PuAuI₆ [P1̄]; r2SCAN+rVV10 shifted to the HSE06 gap; computed onset energy in excess of the band gap E_g: 0.14 eV; direct absorption onset at α = 10 μm⁻¹: 1.51 eV; ideal solar cell efficiency η (thickness L = 0.5 μm, direct absorption): 28.6 %
Ir₅Ta [Cmmm]; r2SCAN; longest Ta bond length in the first coordination shell: 2.765 Å
B2 FeCo, (111) in-plane biaxial strain of -3%; EAM (force field) (remark: without LO-TO splitting); highest Γ-point phonon frequency: 335 cm-1
Nb2Ru7Al5 [P2/m], neutral Ru vacancy (site 1 of 4), 28-atom cell; LDA (remark: doubtful: the average over energy may be far from the value at the Fermi level itself, and can even change the other way); DOS within ~0.4 eV of E_F: 0.466 states/eV per atom
Sn₂PtLaSi [I4mm]; PET-OMat-S (machine-learned potential); frequency of the lowest Γ-point optical mode (negative values denote imaginary frequencies): 67.36 cm-1
Zr₃HfO₈ [Pm]; AM05; electron effective mass: 1.09 m0
MoTiTe₃F [P3m1]; r2SCAN+rVV10; elastic modulus c11: 128 GPa; elastic modulus c12: 36.8 GPa; elastic modulus c13: 15.3 GPa; elastic modulus c33: 42.9 GPa; elastic modulus c44: 15.6 GPa; elastic modulus c14: 3.2 GPa
GaScCa₂S₅ [Cmc2₁]; r2SCAN (remark: signs depend on the cell's orientation); d31 (SHG): -6.92 pm/V; d32 (SHG): 5.18 pm/V; d33 (SHG): 1.56 pm/V
NiK₂P₂ [Cmcm]; r2SCAN; elastic modulus c11: 52.9 GPa; elastic modulus c12: 15.6 GPa; elastic modulus c13: 7.7 GPa; elastic modulus c22: 35.3 GPa; elastic modulus c23: 26.7 GPa; elastic modulus c33: 59.5 GPa
Sc2BiSe [R-3m]; r2SCAN; intraband plasma frequency: 3.64 eV; v_F,rms: 4.78 ×10⁵ m/s; λ × ρ_0: 18.3 ×10⁻¹⁶ Ω m²; lowest plasma frequency ω_p: 2.89 eV; maximum plasma frequency: 3.97 eV; ρλ product along the best axis: 15.6 ×10⁻¹⁶ Ω m²
GaLaOS₂ [Pbcm], substitutional F on the O site; r2SCAN with HSE06 band edges; ε(−1/+1) − E_v: 2.33 eV; E_c − ε(−1/+1): 0.71 eV
low-temperature CrI₃; LDA; magnetization M: 0.75 μB/atom; vs lab value: saturation moment per atom = 0.775 μB (BiI3 type)